AuCs<sub>3</sub>Br<sub>2</sub> [Immm, orthorhombic]
functional: GGA-PBEsol
unit-cell volume: 553.3 Å³
number of atoms in the cell: 12

Bi<sub>2</sub>OS<sub>2</sub> [P4/nmm, tetragonal]
functional: r²SCAN+D3(BJ)
unit-cell volume: 216.5 Å³
number of atoms in the cell: 10

ZnTi<sub>3</sub>B<sub>4</sub> [Pmmm, orthorhombic]
functional: r²SCAN
conventional cell volume (8 atoms): 80.96 Å³

Na2PbCl6 [R-3]
functional: r²SCAN+rVV10
volume of the conventional unit cell (hexagonal axes, Z = 3): 700.9 Å³

Ni<sub>19</sub>Ge<sub>12</sub> [C2, monoclinic]
functional: r²SCAN
unit cell volume: 764.5 Å³
number of formula units Z: 2
volume per atom: 12.33 Å³

CoLiRb<sub>2</sub>O<sub>4</sub> [Fddd, orthorhombic]
functional: r²SCAN+U
cell volume (64 atoms): 1118 Å³

Pd<sub>2</sub>La [P-62m, hexagonal]
functional: r²SCAN
conventional cell volume: 193.2 Å³
number of formula units Z: 3
volume per atom: 21.47 Å³

phi-In<sub>2</sub>Ag [I4/mcm, tetragonal]
functional: r²SCAN
volume of the conventional unit cell (12 atoms): 269.3 Å³

CaNi3In2 [P6/mmm]
functional: r²SCAN
volume of the conventional unit cell: 105.5 Å³
number of formula units Z: 1
volume per atom: 17.58 Å³

FeAc<sub>3</sub>Sb<sub>6</sub> [C222, orthorhombic]
functional: r²SCAN
cell volume V: 1280 Å³
number of atoms in the cell: 40

LuLaMgSiO<sub>6</sub> [R3, rhombohedral]
functional: MACE-MPA-0 (machine-learned potential)
unit cell volume (hexagonal axes): 329.1 Å³
number of formula units Z: 3
volume per atom: 10.97 Å³

Al2TeSe [R3m]
functional: PET-OMat-S+D3(BJ) (machine-learned potential)
unit cell volume (hexagonal axes, 12 atoms): 328.2 Å³

AlMoGe [F222, orthorhombic]
functional: r²SCAN
volume of the unit cell (Z = 8): 360.0 Å³

SnSiF<sub>6</sub> [P1, triclinic]
functional: GGA-PBEsol
unit cell volume: 109.6 Å³
number of atoms in the cell: 8
volume per atom: 13.70 Å³

zirconium titanate [Pc, monoclinic]
functional: PET-MAD-S 1.6+D3(BJ) (machine-learned potential)
unit cell volume (12 atoms): 130.5 Å³

SnZn<sub>3</sub> [Fm-3m, cubic]
functional: r²SCAN
volume of the conventional unit cell (Z = 4): 293.3 Å³
volume per atom: 18.33 Å³